Formula & Space group & Functional & Result \\
\hline
K$_{2}$LiZn$_{3}$F$_{12}$ & R$\bar{3}$m & r2SCAN & first-neighbor distance r(Zn–F) 1.85 angstrom; first-neighbor distance r(Li–F) 1.98 angstrom; first-neighbor distance r(K–F) 2.86 angstrom \\
NaAgCeCl$_{6}$ & P$\bar{3}$1c & r2SCAN+rVV10 & first-neighbor distance r(Ce–Cl) 2.64 angstrom; first-neighbor distance r(Ag–Cl) 2.72 angstrom; first-neighbor distance r(Na–Cl) 2.77 angstrom \\
HfPd$_{5}$Al$_{4}$ & P4/mmm & r2SCAN & first-neighbor distance r(Pd–Al) 2.61 angstrom; first-neighbor distance r(Hf–Pd) 2.92 angstrom \\
Ag$_{2}$CdPdF$_{6}$ & C2/m & r2SCAN & first-neighbor distance r(Pd–F) 1.96 angstrom; first-neighbor distance r(Cd–F) 2.15 angstrom; first-neighbor distance r(Ag–F) 2.27 angstrom \\